DFT results

Task: estimate the HSE06+SOC result for the junction between GaSb and Mg<sub>0.1875</sub>Cd<sub>0.8125</sub>Se on a (110) GaSb substrate (remark: this method failed a lab check: barrier for electrons).
Answer: CBO (Mg0.1875Cd0.8125Se relative to GaSb) -0.515 eV

Task: estimate the G0W0 with spin-orbit coupling result for thortveitite-type In<sub>2</sub>Ge<sub>2</sub>O<sub>7</sub>.
Answer: computed bandgap 4.57 eV
As measured, it has a band gap of 4.43 eV.

Task: estimate the rigid-ion Morse (force field) result for Mg3ZnO4 in P3m1 (+1.5% biaxial strain in the (0001) plane, other dimensions held).
Answer: strain energy per atom 4.814 meV atom⁻¹ and average in-plane stress (σ<sub>xx</sub> + σ<sub>yy</sub>)/2 (tensile > 0) 4.151 GPa

Task: estimate the r2SCAN result for PdZr<sub>6</sub>N<sub>4</sub> in No. 63.
Answer: volume 14.4 Å³/atom

Q: What does r2SCAN and r2SCAN+rVV10 give for CdZnTe<sub>2</sub> in No. 8 (remark: signs depend on the cell's orientation)?
A: The r62 Pockels coefficient is 1.95 pm/V, the r21 Pockels coefficient is 1.93 pm/V, the r51 Pockels coefficient is -1.90 pm/V and the r13 Pockels coefficient is -1.85 pm/V.

Q: What does PBEsol give for a neutral Cu vacancy (next to 4 Cu, 4 Ga and 4 Pd) in Pd3Cu3Ga2 in Pmmm (32-atom cell)?
A: The DOS near E<sub>F</sub> (about ±0.4 eV) is 0.279 states/eV per atom.

Task: estimate the r2SCAN result for Ca8Pt2Ag in Cm.
Answer: resistivity × MFP, worst axis 28.5 ×10⁻¹⁶ Ω m²

Task: estimate the r2SCAN result for Sr<sub>2</sub>Ir<sub>2</sub>In in No. 71.
Answer: L* 75, CIELAB a* -1, b* coordinate in CIELAB colour space 8 and CIELAB chroma 8

Q: What does r2SCAN give for Sc<sub>2</sub>NiOs<sub>3</sub> in No. 166?
A: The zz component of the Sc electric-field-gradient tensor in its principal axis system is -1.09 ×10²¹ V/m², the η<sub>Q</sub>(Sc) is 0.00, the Sc quadrupolar coupling magnitude is 5.78 MHz, the highest nuclear quadrupole resonance frequency of scandium is 1.24 MHz, the zz component of the Ni electric-field-gradient tensor in its principal axis system is -2.47 ×10²¹ V/m² and the η<sub>Q</sub>(Ni) is 0.00.

Q: What does r2SCAN give for Li3CaCrN3 in R-3?
A: The E(VB) − E(VB−1) in the spin channel of the valence-band maximum is 0.00 eV.

Q: What does r2SCAN+rVV10 give for CsMg<sub>2</sub>Hg<sub>2</sub>As<sub>3</sub> in No. 115?
A: The nearest-neighbour Hg–As distance is 2.63 Å, the nearest-neighbour Mg–As distance is 2.70 Å and the nearest-neighbour Cs–As distance is 3.82 Å.

Q: What does r2SCAN+rVV10 give for CoAl(110) on HfO2(100) (polar orthorhombic hafnia structure) (remark: this method failed a lab check: a work of adhesion's change between two substrates)?
A: The separation work is 1.55 J m⁻², the W<sub>adh</sub> (upper limit 2 × metal surface energy) is 1.55 J m⁻² and the contact angle is 115 °.